r²SCAN+U gives PuScF6 in Fm-3m a net magnetic moment of 5.00 μB per formula unit. r2SCAN gives SnTaCs3As4 in C222 a net magnetic moment of 0.00 μB per formula unit. HISS gives Fe2Ir in C2/m a net magnetic moment of 7.21 μB per formula unit. HSE06 gives PbRh2Fe in I4/mmm (remark: another spin order may be lower) a net magnetic moment of 4.28 μB per formula unit. HSEsol predicts that La2IBr2 in C2/m has a net magnetic moment of 0.00 μB per formula unit. HSE06 gives PdCoTi4 in P4/mmm a net magnetic moment of 0.72 μB per formula unit. r2SCAN predicts that LaBiSb4 in C2/m has a net magnetic moment of 0.00 μB per formula unit. HSE06+D3 gives (NH4)8Ge(TeBr6)3Br6 in Pm-3m a net magnetic moment of 0.00 μB per formula unit. r²SCAN0 gives X2-Sc2SiO5 in C2/c a net magnetic moment of 0.00 μB per formula unit. r2SCAN gives MoTi2N4 in P2/m a net magnetic moment of 0.00 μB per formula unit. r²SCAN+U predicts that NiAgP4O12 in C2/c has a net magnetic moment of 0.00 μB per formula unit. PBE predicts that Ti3Co4Si4 in Immm has a net magnetic moment of 0.00 μB per formula unit. r2SCAN predicts that Au5Pd6Zr in Cmmm has a net magnetic moment of 0.00 μB per formula unit. r2SCAN gives Al2Ag in Cmcm a net magnetic moment of 0.00 μB per formula unit. r2SCAN gives Pt8Ni4Y in I4/mmm a net magnetic moment of 5.60 μB per formula unit. r2SCAN predicts that Bi2PtLi5 in P-4m2 has a net magnetic moment of 0.00 μB per formula unit.